Simulation summary

Task: estimate the DFT-r2SCAN result for TlNpF5 (Immm).
Answer: formation enthalpy -3.36 eV/atom